First-principles data

## stibnite Sb2S3 (space group Pnma)
HSE06 + SOC results
intrinsic carrier concentration at 900 K: 2.6e+15 cm^-3

## K2BiScTe4 (space group P2/m)
r²SCAN+rVV10 results
K phonon band center: 111 cm^-1
Bi phonon band center: 72 cm^-1
Sc phonon band center: 166 cm^-1
Te phonon band center: 92 cm^-1

## KLaTe₄ (space group P4/nbm, no. 125)
r²SCAN+rVV10 results
size of the La NMR quadrupolar coupling C_Q: 8.99 MHz
highest nuclear quadrupole resonance frequency of lanthanum: 1.93 MHz
principal EFG component V_zz at the Te site: 73.4 ×10²¹ V/m²
tellurium electric field gradient (EFG) asymmetry parameter: 0.14

## C3H2AgN3O3 (space group P21/c)
r²SCAN+rVV10 results
energy offset between the first and second valence bands: 0.00 eV

## O₈ReY₃ (space group P2₁/c, no. 14)
DFT-r2SCAN results
m_e* at 27° from [101]: 1.4 mₑ
effective electron mass in the b direction: 2.5 mₑ
m_e* at 12° from [101̄]: 18 mₑ

## rhombohedral SrSn₂As₂(0001) on a rhombohedral ZnSnF₆(011̄2) substrate
r²SCAN+rVV10 results
shortest interatomic distance across the interface: 2.86 Å
interface dipole (ID): -1.88 eV

## AlCoFe₄Si₄(112̄0) surface (space group R3m, no. 160)
DFT-PBEsol results
surface energy per unit area: 2.07 J/m²

## Rb2CaVCl6 (space group Fm-3m)
r²SCAN+U+rVV10 results
E above hull: 20 meV/atom
ρ_calc: 2.90 g/cm3

## Ba₂InSn (space group P2₁/m, no. 11), 119Sn Mössbauer spectroscopy
DFT-r2SCAN results
Sn isomer shift δ (vs. CaSnO₃ or SnO₂): 1.96 mm/s
Sn quadrupole splitting: 0.86 mm/s
principal EFG component V_zz at the Sn site: -9.54 ×10²¹ V/m²
tin electric field gradient (EFG) asymmetry parameter: 0.76

## wurtzstannite Cu2ZnSnS4, erbium dopant on a copper site
r²SCAN with HSE06 band edges results
remark: further charges may be stable
ZPL position for hole capture by a center of charge +1: 0.86 eV
Franck-Condon shift d_FC for capture of a hole by a center of charge +1: 0.40 eV
average phonon energy for hole capture in charge state +1: 25 meV
lower-bound Huang-Rhys factor for capture of a hole by the defect with charge +1: 15.8
classical activation energy for non-radiative capture of a hole by the defect with charge +1: 0.13 eV
free-to-bound emission peak (radiative hole capture, initial q = +1): 0.46 eV

## molybdenite (molybdenum(IV) sulfide) (space group P6₃/mmc, no. 194), selenium–carbon complex (Se_S–C_S)
DFT-HSE06 results
remark: shallow levels aren't counted
highest stable charge state q_max: 0 e

## Ag₂F₈Pa (space group Fmm2, no. 42)
DFT-r2SCAN results
N(E_F) with SOC: 0.07 per eV per atom

## C₁₄H₂₂O₂ (space group P2₁, no. 4)
r²SCAN+rVV10 results
electron effective mass: 11.00 mₑ

## CaAl2O4 (space group P63)
r²SCAN shifted to the HSE06 gap results
zero-frequency electronic refractive index: 1.63
ε_inf: 2.67
optical constant n at 589 nm: 1.65
optical birefringence (λ → ∞): 0.010
optical birefringence at 589 nm: 0.010
constringence: 60
experiment: CaAl2O4 (P21/c): refractive index = 1.643 (at 589 nm), size of the birefringence = 0.02 (single crystal, at 589 nm)

## EuLa₂Si₂ (space group P4/mbm, no. 127)
DFT-r2SCAN results
total magnetic moment per atom: 0.00 μ_B/atom

## CaIr₃Ti₂ (space group P4/mmm, no. 123)
DFT-r2SCAN results
mean Bader atomic volume of calcium: 12.7 Å3
mean Bader atomic volume of titanium: 8.6 Å3
mean Bader atomic volume of iridium: 23.2 Å3

## NiRhTi₆ (space group I4/mmm, no. 139)
DFT-r2SCAN results
N_3d(E_F) of Ti in states/(eV·Ti atom): 1.14
N_3d(E_F) of Ni in states/(eV·Ni atom): 0.55
N_4d(E_F) of Rh in states/(eV·Rh atom): 0.32

## C18H13Cl2N3OS (space group P-1)
r²SCAN+rVV10 results
minimum carbon–sulfur bond distance d_min: 1.73 Å

## Ba2Pt4InSb3 (space group P-4m2)
DFT-r2SCAN results
number of 5p electrons per barium atom in filled states: 6.0
E_F-referenced center of mass of the occupied Ba 5p partial DOS: -13.47 eV
number of 5d electrons per platinum atom in filled states: 9.2
E_F-referenced center of mass of the occupied Pt 5d partial DOS: -3.32 eV
number of 5s electrons per indium atom in filled states: 1.4
E_F-referenced center of mass of the occupied In 5s partial DOS: -5.73 eV

## AgAlSeTe (space group I2₁2₁2₁, no. 24), tellurium monovacancy (V_Te), in the growth that favours it most
r²SCAN+rVV10 with HSE06 band edges results
remark: further charges may be stable
formation energy (charge +2, Fermi level at VBM): 1.29 eV
formation energy (charge +1, Fermi level at VBM): 2.45 eV
formation energy (charge 0, Fermi level at VBM): 2.31 eV
formation energy (charge -1, Fermi level at VBM): 3.73 eV
formation energy (charge -2, Fermi level at VBM): 5.14 eV

## O₇Ra₃Ti₂ (space group I4/mmm, no. 139)
DFT-r2SCAN results
m_h (∥ ab): 2.4 mₑ
c-axis hole effective mass: 2.5 mₑ

## Mo₂NdO₈Rb (space group Pbcn, no. 60), molybdenum-on-neodymium antisite defect (Mo_Nd)
DD-RSH-CAM results
remark: 4f levels left out
(+3/+2) CTL above the VBM: 2.12 eV
(+3/+2) CTL below the CBM: 5.03 eV
(+2/+1) CTL above the VBM: 2.96 eV
(+2/+1) CTL below the CBM: 4.19 eV
(+1/0) CTL above the VBM: 4.13 eV
(+1/0) CTL below the CBM: 3.02 eV

## Cl₂CrF (space group Immm, no. 71)
r²SCAN+U+rVV10 results
computed band gap E_g: 2.44 eV

## Ag2MgSiSe4 (space group I-42m)
r²SCAN+rVV10 with the gap of HSE06, with independent particles results
thin-film extinction coefficient (k) at λ = 193 nm: 1.43
film refractive index at 193 nm: 2.42